Simulation summary

r2SCAN+U+rVV10 shifted to the HSE06 gap run on TlMnSn2Cl8 [P-1] finished: calculated absorption onset energy minus bandgap = 0.17 eV, lowest photon energy with direct absorption coefficient α_dir ≥ 10 μm⁻¹ = 2.46 eV, α_direct at λ = 589 nm = 8.1 per μm, ideal PCE at 0.5 μm absorber thickness (direct transitions only) = 26.8 %
r2SCAN+rVV10 shifted to the HSE06 gap run on BaAg₂SiSe₄ [I4̄2m] finished: calculated absorption onset energy minus bandgap = 1.32 eV, lowest photon energy with direct absorption coefficient α_dir ≥ 10 μm⁻¹ = 3.10 eV, α_direct at λ = 589 nm = 0.023 per μm, ideal PCE at 0.5 μm absorber thickness (direct transitions only) = 5.1 %
r2SCAN+rVV10 shifted to the HSE06 gap run on Sr₁₁Cd₆Sb₁₂ [C2/m] finished: calculated absorption onset energy minus bandgap = 0.21 eV, lowest photon energy with direct absorption coefficient α_dir ≥ 10 μm⁻¹ = 1.96 eV, α_direct at λ = 589 nm = 13 per μm, ideal PCE at 0.5 μm absorber thickness (direct transitions only) = 21.8 %
r2SCAN+U shifted to the HSE06 gap run on CuCo5O8 [R-3m] finished: calculated absorption onset energy minus bandgap = 0.25 eV, lowest photon energy with direct absorption coefficient α_dir ≥ 10 μm⁻¹ = 2.41 eV, α_direct at λ = 589 nm = 0.00 per μm, ideal PCE at 0.5 μm absorber thickness (direct transitions only) = 16.5 %
r2SCAN+rVV10 shifted to the HSE06 gap run on Na₂Se₂ (sodium diselenide) [P6₃/mmc] finished: calculated absorption onset energy minus bandgap = 0.02 eV, lowest photon energy with direct absorption coefficient α_dir ≥ 10 μm⁻¹ = 2.96 eV, α_direct at λ = 589 nm = 4.1 per μm, ideal PCE at 0.5 μm absorber thickness (direct transitions only) = 31.6 %
r2SCAN shifted to the HSE06 gap run on Na4Sc3NpS8 [R-3m] finished: calculated absorption onset energy minus bandgap = 0.02 eV, lowest photon energy with direct absorption coefficient α_dir ≥ 10 μm⁻¹ = 2.15 eV, α_direct at λ = 589 nm = 7.9 per μm, ideal PCE at 0.5 μm absorber thickness (direct transitions only) = 31.7 %
r2SCAN+rVV10 shifted to the HSE06 gap run on Cs₃RbAu₂Bi₂ [Pm] finished: calculated absorption onset energy minus bandgap = 0.31 eV, lowest photon energy with direct absorption coefficient α_dir ≥ 10 μm⁻¹ = 2.02 eV, α_direct at λ = 589 nm = 14 per μm, ideal PCE at 0.5 μm absorber thickness (direct transitions only) = 23.4 %
r2SCAN shifted to the HSE06 gap run on Ti₂ON₂ [P1] finished: calculated absorption onset energy minus bandgap = 0.36 eV, lowest photon energy with direct absorption coefficient α_dir ≥ 10 μm⁻¹ = 2.89 eV, α_direct at λ = 589 nm = 0.20 per μm, ideal PCE at 0.5 μm absorber thickness (direct transitions only) = 14.1 %
r2SCAN shifted to the HSE06 gap run on In₂AlN₃ [Cmc2₁] finished: calculated absorption onset energy minus bandgap = 0.03 eV, lowest photon energy with direct absorption coefficient α_dir ≥ 10 μm⁻¹ = 3.06 eV, α_direct at λ = 589 nm = 1.4 per μm, ideal PCE at 0.5 μm absorber thickness (direct transitions only) = 20.5 %
r2SCAN+rVV10 shifted to the HSE06 gap run on Bi₂GaSe₄Cl [C2/m] finished: calculated absorption onset energy minus bandgap = 0.36 eV, lowest photon energy with direct absorption coefficient α_dir ≥ 10 μm⁻¹ = 2.36 eV, α_direct at λ = 589 nm = 2.0 per μm, ideal PCE at 0.5 μm absorber thickness (direct transitions only) = 21.3 %
r2SCAN shifted to the HSE06 gap run on K₄OsO₅ [C2] finished: calculated absorption onset energy minus bandgap = 0.01 eV, lowest photon energy with direct absorption coefficient α_dir ≥ 10 μm⁻¹ = 4.33 eV, α_direct at λ = 589 nm = 0.00 per μm, ideal PCE at 0.5 μm absorber thickness (direct transitions only) = 9.5 %
r2SCAN shifted to the HSE06 gap run on RaCuO2 [Cmcm] finished: calculated absorption onset energy minus bandgap = 0.34 eV, lowest photon energy with direct absorption coefficient α_dir ≥ 10 μm⁻¹ = 3.16 eV, α_direct at λ = 589 nm = 0.00 per μm, ideal PCE at 0.5 μm absorber thickness (direct transitions only) = 2.8 %
r2SCAN+rVV10 shifted to the HSE06 gap run on AmIBr [Pnma] finished: calculated absorption onset energy minus bandgap = 0.18 eV, lowest photon energy with direct absorption coefficient α_dir ≥ 10 μm⁻¹ = 3.09 eV, α_direct at λ = 589 nm = 0.064 per μm, ideal PCE at 0.5 μm absorber thickness (direct transitions only) = 15.7 %
r2SCAN shifted to the HSE06 gap run on NaBa₂TcN₄ [Pmmn] finished: calculated absorption onset energy minus bandgap = 0.10 eV, lowest photon energy with direct absorption coefficient α_dir ≥ 10 μm⁻¹ = 3.38 eV, α_direct at λ = 589 nm = 0.00 per μm, ideal PCE at 0.5 μm absorber thickness (direct transitions only) = 12.5 %
r2SCAN shifted to the HSE06 gap run on CaPtP2O7 [Imma] finished: calculated absorption onset energy minus bandgap = 2.17 eV, lowest photon energy with direct absorption coefficient α_dir ≥ 10 μm⁻¹ = 4.23 eV, α_direct at λ = 589 nm = 0.072 per μm, ideal PCE at 0.5 μm absorber thickness (direct transitions only) = 0.7 %
r2SCAN+rVV10 shifted to the HSE06 gap run on CsAgPdBr₆ [P312] finished: calculated absorption onset energy minus bandgap = 0.05 eV, lowest photon energy with direct absorption coefficient α_dir ≥ 10 μm⁻¹ = 1.49 eV, α_direct at λ = 589 nm = 0.00 per μm, ideal PCE at 0.5 μm absorber thickness (direct transitions only) = 21.1 %
r2SCAN shifted to the HSE06 gap + SOC run on PbYCuS₃ [Pnma] finished: calculated absorption onset energy minus bandgap = 0.25 eV, lowest photon energy with direct absorption coefficient α_dir ≥ 10 μm⁻¹ = 2.59 eV, α_direct at λ = 589 nm = 0.00 per μm, ideal PCE at 0.5 μm absorber thickness (direct transitions only) = 13.9 %
r2SCAN+U shifted to the HSE06 gap run on Cs₂UI₅Br [Cm] finished: calculated absorption onset energy minus bandgap = 0.13 eV, lowest photon energy with direct absorption coefficient α_dir ≥ 10 μm⁻¹ = 4.30 eV, α_direct at λ = 589 nm = 0.00 per μm, ideal PCE at 0.5 μm absorber thickness (direct transitions only) = 5.9 %
r2SCAN shifted to the HSE06 gap run on KAgHF6 [P1] finished: calculated absorption onset energy minus bandgap = 0.04 eV, lowest photon energy with direct absorption coefficient α_dir ≥ 10 μm⁻¹ = 3.04 eV, α_direct at λ = 589 nm = 0.00 per μm, ideal PCE at 0.5 μm absorber thickness (direct transitions only) = 7.2 %
r2SCAN shifted to the HSE06 gap run on Y₂HfS₅ [Pnma] finished: calculated absorption onset energy minus bandgap = 0.52 eV, lowest photon energy with direct absorption coefficient α_dir ≥ 10 μm⁻¹ = 3.29 eV, α_direct at λ = 589 nm = 0.11 per μm, ideal PCE at 0.5 μm absorber thickness (direct transitions only) = 10.7 %
r2SCAN+rVV10 shifted to the HSE06 gap run on Cs₂Yb₂BiAs [P4mm] finished: calculated absorption onset energy minus bandgap = 0.12 eV, lowest photon energy with direct absorption coefficient α_dir ≥ 10 μm⁻¹ = 1.93 eV, α_direct at λ = 589 nm = 18 per μm, ideal PCE at 0.5 μm absorber thickness (direct transitions only) = 27.8 %
r2SCAN+rVV10 shifted to the HSE06 gap run on AlSb₂Se₂Cl₄ [P1̄] finished: calculated absorption onset energy minus bandgap = 0.13 eV, lowest photon energy with direct absorption coefficient α_dir ≥ 10 μm⁻¹ = 2.63 eV, α_direct at λ = 589 nm = 1.1 per μm, ideal PCE at 0.5 μm absorber thickness (direct transitions only) = 21.1 %
r2SCAN+rVV10 shifted to the HSE06 gap run on RbLiNpSe₃ [P2₁/m] finished: calculated absorption onset energy minus bandgap = 0.08 eV, lowest photon energy with direct absorption coefficient α_dir ≥ 10 μm⁻¹ = 3.12 eV, α_direct at λ = 589 nm = 0.00 per μm, ideal PCE at 0.5 μm absorber thickness (direct transitions only) = 17.6 %
r2SCAN+rVV10 shifted to the HSE06 gap run on Cu₂MoSe₄ [I4̄2m] finished: calculated absorption onset energy minus bandgap = 0.29 eV, lowest photon energy with direct absorption coefficient α_dir ≥ 10 μm⁻¹ = 2.14 eV, α_direct at λ = 589 nm = 4.6 per μm, ideal PCE at 0.5 μm absorber thickness (direct transitions only) = 21.1 %